Simulation summary

According to r2SCAN meta-GGA, rock-salt CaS in Fm-3m has a cell volume of 185.3 Å³ and a number of formula units Z of 4. At the HSE06 hybrid DFT level, Be2SiC2 in P42/nmc shows a cell volume (Z = 2) of 81.30 Å³ and a volume per atom of 8.130 Å³. According to r2SCAN meta-GGA, ScHf2Si2 in P4/mbm has a cell volume (Z = 2) of 182.0 Å³. At the DFT (PBEsol) level, orthorhombic Sr2CdPBi in No. 36 shows a cell volume of 593.2 Å³, a number of atoms in the cell of 20 and a volume per atom of 29.66 Å³. At the r2SCAN meta-GGA level, cubic MgIrSn in No. 216 shows a cell volume (Z = 4) of 242.5 Å³ and a volume per atom of 20.21 Å³. According to r2SCAN meta-GGA, triclinic TaNbW4 in No. 2 has a cell volume of 198.0 Å³ and a number of formula units Z of 2. At the r2SCAN meta-GGA level, orthorhombic La2Pt2GaGe5 in No. 38 shows a cell volume (Z = 2) of 404.7 Å³ and a volume per atom of 20.23 Å³. At the r2SCAN meta-GGA level, hexagonal WMoCrC3 in No. 174 shows a cell volume (6 atoms) of 58.24 Å³ and a volume per atom of 9.707 Å³. At the r2SCAN meta-GGA level, trigonal Ti6Sn2N in No. 164 shows a cell volume (Z = 1) of 145.4 Å³. At the DFT (PBEsol) level, Zr2TiNbN4 in P3m1 shows a cell volume of 86.60 Å³ and a number of atoms in the cell of 8. At the r2SCAN meta-GGA level, orthorhombic YRe2BC in No. 63 shows a cell volume of 274.2 Å³, a number of formula units Z of 4 and a volume per atom of 13.71 Å³. According to r2SCAN meta-GGA, tetragonal ordered Ba0.5Sr0.5La in No. 99 has a cell volume (4 atoms) of 192.1 Å³. At the r2SCAN+U level, monoclinic Cu4MnFeO6 in No. 8 shows a cell volume of 271.9 Å³ and a number of formula units Z of 2. At the r2SCAN meta-GGA level, orthorhombic ordered Na0.5Li0.5AuGe in No. 31 shows a cell volume (12 atoms) of 229.3 Å³ and a volume per atom of 19.11 Å³. At the r2SCAN meta-GGA level, rhombohedral LaHfN2 in No. 166 shows a cell volume (hexagonal axes, 12 atoms) of 171.7 Å³ and a volume per atom of 14.31 Å³. According to HSE06 hybrid DFT, cubic NiCu3 in No. 221 has a cell volume (4 atoms) of 46.01 Å³ and a volume per atom of 11.50 Å³.